Calculated properties

Task: estimate the PBEsol, quasi-harmonic to first order result for ScAuGe (P63mc).
Answer: mean linear thermal expansion at 300 K by PBEsol 12.3 10⁻⁶/K, mean linear thermal expansion from 300 to 1000 K by PBEsol 12.7 10⁻⁶/K, mean Grüneisen parameter at 300 K by PBEsol 1.86 and thermal pressure coefficient at 300 K by PBEsol 4.03 MPa/K

Q: What does r2SCAN+SOC give for electrons in the conduction band of YBiTeO6 (P-31c)?
A: The Seebeck coefficient at 600 K (doping 1e+18 per cm³) is -632 μV/K, the Seebeck coefficient at 600 K (doping 1e+19 per cm³) is -436 μV/K, the Seebeck coefficient at 600 K (doping 1e+20 per cm³) is -259 μV/K and the Seebeck coefficient at 600 K (doping 1e+21 per cm³) is -114 μV/K.

Q: What does MACE-MPA-0 (machine-learned potential) give for ordered Hg0.5Zn0.5SnSb2 (Ama2)?
A: The energy of formation is 0.01 eV per atom.

Q: What does r2SCAN+rVV10 give for amorphous Bi–Pb–Zn–O (27.2 at.% Bi, 10.4 at.% Pb, 5.6 at.% Zn and 56.8 at.% O) (remark: a learned potential made the glass; the cells have voids)?
A: The electronic dielectric constant is 5.09 and the static dielectric constant is 23.1.

Task: estimate the r2SCAN+rVV10 result for Ba2CaAl2As4 (C2/m).
Answer: nearest neighbours (Al–As) 2.39 Å, nearest neighbours (Ca–As) 2.95 Å and nearest neighbours (Ba–As) 3.31 Å

Task: estimate the r2SCAN+rVV10 result for Tl (0001)/WC-terminated W2C (110).
Answer: work of separation 1.67 J/m², work of adhesion (at most twice the metal's surface energy) 0.94 J/m², contact angle 0 degrees and spacing 1.98 Å

Task: estimate the r2SCAN+SOC result for electrons in the conduction band of RbAl(SO4)2 (P-3m1).
Answer: Seebeck coefficient at 300 K (doping 1e+18 per cm³) -410 μV/K, Seebeck coefficient at 300 K (doping 1e+19 per cm³) -219 μV/K and Seebeck coefficient at 300 K (doping 1e+20 per cm³) -72 μV/K

Q: What does r2SCAN+rVV10 give for Gd2Cl3 (C2/m) (at 300 K)?
A: The median speed (heat carriers along the best direction) is 1.4 km/s and the median lifetime (heat carriers along the best direction) is 15 ps.

Task: estimate the r²SCAN result for K4SnO4 (P-1).
Answer: nearest neighbours (Sn–O) 1.96 Å and nearest neighbours (K–O) 2.61 Å

Task: estimate the r2SCAN+rVV10 result for C30H22N6 (P-1).
Answer: mean Bader charge (C) 0.19 e, mean Bader charge (H) 0.11 e and mean Bader charge (N) -1.35 e

Q: What does AMSET without the carriers' screening of phonons (r2SCAN's bands fitted to HSE06's, with spin-orbit coupling) give for chalcopyrite ZnSiSb2 (temperature: 600, bands: hse06, carriers: holes, doping: 19)?
A: The rate at which polar phonons scatter holes in the pure crystal at 600 K is 8.0 per ps and the Seebeck coefficient with 10¹⁹ holes per cm³ at 600 K by AMSET is 309 μV/K.

Q: What does r2SCAN+rVV10 give for Na2Mg(SO3)2·2H2O (P-1)?
A: The bulk over shear modulus is 1.90, the longitudinal sound speed is 4.98 km/s, the transverse sound speed is 2.77 km/s, the mean sound speed is 3.08 km/s, the Debye temperature is 412 K and the minimum lattice thermal conductivity is 1.2 W/(m K).